DFT results

Task: estimate the HSE06 result for SrMo2O4(AsO4)2 (P21/c).
Answer: high-frequency dielectric constant ε∞ 3.32, refractive index n 1.82, optical birefringence 0.160, reflectance in the transparent region below the gap 0.085 and electronic dipole polarizability 24.8 Å³ per formula unit

Task: estimate the r2SCAN+rVV10 with HSE06 band edges result for Ni(111)/SrO-terminated SrTiO3(001).
Answer: electron barrier height 0.946 eV

Q: What does WC give for ScSbS (P4/nmm) (remark: doubtful: the k-mesh, or the interpolation on it, may be too coarse)?
A: The electronic density of states near the Fermi level (within about 0.2 eV) is 0.076 states/eV per atom.

Q: What does r2SCAN+rVV10 give for cubic CdSe(110)/α-CaF2(110)?
A: The W_sep is 0.30 J m⁻², the shortest interfacial contact distance is 2.26 Å and the interface dipole potential is 1.03 eV.

Q: What does r2SCAN+rVV10 give for cubic Nb3Ge(100)/monoclinic La2SiO5(100) (remark: this method failed a lab check: work of separation)?
A: The W_sep is 1.86 J m⁻².

Task: estimate the optPBE-vdW result for YZn6Sb (No. 123).
Answer: volume per atom 20 A^3/atom

Q: What does r2SCAN+rVV10 give for CrUS4 (No. 10)?
A: The distance to the convex hull is 75 meV per atom, the energy of cohesion is 4.96 eV/atom, the ρ is 5.15 g/cc and the DFT+SOC formation energy is -1.304 eV/atom.

Task: estimate the PBEsol result for ZnLuAlTe4 (No. 82).
Answer: theoretical smallest valence-to-conduction band gap at the same k-point 1.909 eV

Q: What does r2SCAN give for Na2ZnSiO4 (Pna21) (remark: without LO-TO splitting)?
A: The maximum zone-center phonon frequency (no LO-TO splitting) is 994 cm⁻¹.

Q: What does r2SCAN give for ordered Ba2.5Sr0.5Ga2 (No. 12)?
A: The bulk modulus is 10 GPa.

Q: What does r2SCAN+U give for BaLa2CuO5 (No. 108)?
A: The dNN(Cu–O) is 1.90 Å, the dNN(La–O) is 2.33 Å and the dNN(Ba–O) is 2.91 Å.

Task: estimate the HSE06 result for Ta incorporated on the Te sublattice (Ta_Te) in Ag2TeSe4 (No. 55) (site fraction 1/4) (remark: doubtful: it includes the strain energy of another functional's geometry).
Answer: substitution energy E_sub -2.7 eV